Computed values

Q: What does HSE06@PBE give for Zn2CdSe3 in Cmc21 (on the lattice of Zn2CdS3)?
A: The theoretical lowest direct bandgap is 2.564 eV.

Q: What does r²SCAN give for hexagonal La3RuPt2Sn3 in P-62m?
A: The La 5d electron count per atom (filled states) is 2.2, the La 5d-band center vs. EF (occupied states) is -2.54 eV, the La 4f electron count per atom (filled states) is 0.2, the La 4f-band center vs. EF (occupied states) is -1.82 eV, the Ru 4d electron count per atom (filled states) is 7.5 and the Ru 4d-band center vs. EF (occupied states) is -1.65 eV.

Task: estimate the DFT-LDA result for CsYHgSe3 in Cmcm.
Answer: ΔEf -1.28 eV atom⁻¹

Q: What does DFT-LDA give for In2GeS in Pmn21?
A: The atomic volume is 26.5 A^3/atom.

Task: estimate the r²SCAN result for tetragonal Ti2Cu3 in I4/mmm.
Answer: Ti 3d electron count per atom (filled states) 3.0, Ti 3d-band center vs. EF (occupied states) -1.79 eV, Cu 3d electron count per atom (filled states) 9.7 and Cu 3d-band center vs. EF (occupied states) -3.47 eV

Q: What does r²SCAN give for monoclinic La3Ni2Ga3 in C2/m?
A: The bulk modulus K is 65 GPa.

Task: estimate the PET-OMat-S (machine-learned potential) result for trigonal Mn2NiPt9 in P-3m1 (+1.6% isotropic strain within the (0001) plane).
Answer: atomic volume 15.2 A^3/atom

Task: estimate the r2SCAN+rVV10 result for tetragonal CuGaSnSe4 in I-4.
Answer: bulk modulus K 43 GPa

Q: What does r2SCAN+rVV10 give for orthorhombic Sr3TaAs3O in Pnma (at a temperature of 600 K)?
A: The median mean free path Λ of thermal energy carriers is 17 nm, the median group velocity vg of the heat carriers is 1.9 km s⁻¹ and the thermal-conductivity-weighted median phonon lifetime is 7.2 ps.

Task: estimate the r2SCAN, from the Fermi surface result for tetragonal HgCd4O5 in I4/m.
Answer: average plasma frequency 1.08 eV

Task: estimate the HSE result for triclinic ZnGa3ON3 in P1.
Answer: atomic volume 11.5 A^3/atom

Task: estimate the r²SCAN result for trigonal InRu2O6 in P-3m1.
Answer: magnetization M 0.00 Bohr magnetons per atom

Q: What does r²SCAN give for monoclinic CsYP2O7 in P21/c (remark: without LO-TO splitting)?
A: The ω_max(Γ) is 1213 1/cm.

Task: estimate the r²SCAN result for orthorhombic Ti6Co5Ir in Immm (+2% axial strain along [010] at fixed cross-section).
Answer: magnetization M 0.45 Bohr magnetons per atom

Q: What does r2SCAN with HSE06 band edges give for manganese replacing tin (MnSn) in stannite Cu2CdSnSe4 in I-42m (in the growth limit that most favours this defect) (remark: further charges may be stable)?
A: The defect formation energy at the valence band maximum (q = -1) is 1.58 eV and the defect formation energy at the valence band maximum (q = -2) is 1.99 eV.

Task: estimate the r²SCAN result for Y2Ni16Al in R3m.
Answer: magnetization M 0.33 Bohr magnetons per atom

Task: estimate the r²SCAN result for the orthorhombic TaRuB(3 1 1) surface in Pmma.
Answer: γ_surf 2.84 J/m²

Task: estimate the r²SCAN result for Ti6Al2Ge in P-62m.
Answer: DOS at EF 0.76 per eV per atom

Task: estimate the r²SCAN result for orthorhombic ZrCrB4 in Cmmm.
Answer: bulk modulus K 247 GPa

Task: estimate the the RPA on a reaction (on r2SCAN's orbitals) result for tetragonal Nb5MoSb2 in I4/mcm.
Answer: −ΔE_RPA for H2 uptake 0.89 eV per molecule

Task: estimate the r²SCAN result for Ti(IO3)4 in P-1.
Answer: effective mass of holes in a direction inclined at 2° to [111] 1.6 mₑ, effective mass of holes in a direction inclined at 5° to [01−1] 3.1 mₑ and mh* (21° from a*) 4.3 mₑ

Task: estimate the r2SCAN + SOC result for hole carriers in monoclinic AuF in P21/m (remark: The undoped crystal's own electrons and holes change the coefficient by 10 μV/K or more up to 10²⁰ per cm³ at 300 K, up to 10²⁰ at 600 K and up to 10²⁰ at 900 K, and the second set's often at heavier doping and lower temperature too. Those values hang on the overlap, and on giving electrons and holes the same relaxation time. r2SCAN can close a real gap. HSE06 gives these bands a gap of 0.23 eV).
Answer: S at carrier concentration 1e+18 cm⁻³ and T = 300 K 11 μV/K, S at carrier concentration 1e+19 cm⁻³ and T = 300 K 14 μV/K, S at carrier concentration 1e+20 cm⁻³ and T = 300 K 38 μV/K and S at carrier concentration 1e+21 cm⁻³ and T = 300 K 12 μV/K

Task: estimate the r²SCAN result for triclinic Pb6Te3SeBr4 in P1.
Answer: ΔEf -0.80 eV atom⁻¹

Q: What does HSE06 + SOC give for electrons in Cu2CdSiSe4 in I-42m?
A: The highest power factor normalised by the relaxation time at 900 K with a Seebeck coefficient of magnitude no less than 100 microvolts per K is 7.4 ×10¹⁰ W/(m K² s).

Q: What does r²SCAN give for triclinic La7Ta3W4O30 in P-1?
A: The ΔEf is -3.24 eV atom⁻¹.

Task: estimate the r2SCAN+rVV10 result for monoclinic RbSb3Se5 in P21/c.
Answer: crystal density 5.19 g/cc, formation energy ΔEcp relative to the most competing phases -2 meV per atom and E_coh 3.06 eV atom⁻¹

Q: What does r2SCAN+rVV10 give for tetragonal Ba8Bi5Se in I-4?
A: The unscreened plasma frequency is 1.31 eV, the rms band velocity at the Fermi level is 2.04 ×10⁵ m/s, the ρλ is 64.4 ×10⁻¹⁶ Ω m², the minimum plasma energy ħω_p is 1.30 eV, the maximum Drude plasma frequency is 1.34 eV and the ρλ product along the best axis is 61.8 ×10⁻¹⁶ Ω m².

Task: estimate the r²SCAN result for orthorhombic TeO3 in Pnma.
Answer: rms displacement of Te along the a axis at 298 K 0.048 Å, RMS atomic displacement (Te, b axis, 298 K) 0.048 Å, root-mean-square displacement of tellurium along the c axis at 298 K 0.048 Å, rms displacement of O along the a axis at 298 K 0.078 Å, RMS atomic displacement (O, b axis, 298 K) 0.074 Å and root-mean-square displacement of oxygen along the c axis at 298 K 0.073 Å

Task: estimate the HSE06 + SOC result for electron transport in monoclinic C18H12N6O4Zn in C2 (remark: The electrons are so heavy that they may hop rather than move in bands, which the calculation assumes).
Answer: S at carrier concentration 1e+18 cm⁻³ and T = 600 K -740 μV/K, S at carrier concentration 1e+19 cm⁻³ and T = 600 K -542 μV/K, S at carrier concentration 1e+20 cm⁻³ and T = 600 K -343 μV/K and S at carrier concentration 1e+21 cm⁻³ and T = 600 K -140 μV/K

Task: estimate the r²SCAN result for the orthorhombic MgVO3(1 0 1) surface in Cmcm (MgVO3 termination above MgVO3).
Answer: Mg surface-atom displacement along the outward normal, referenced to the slab center -0.05 Å and V surface-atom displacement along the outward normal, referenced to the slab center -0.11 Å

Q: What does r²SCAN give for cubic Ti2MnRu in Fm-3m?
A: The unscreened plasma frequency is 5.21 eV, the rms band velocity at the Fermi level is 4.76 ×10⁵ m/s, the ρλ is 10.0 ×10⁻¹⁶ Ω m² and the transport spin polarization Pt is -23 %.

Task: estimate the r²SCAN result for orthorhombic La3Ag2Ga9 in Immm.
Answer: DOS at EF 0.35 per eV per atom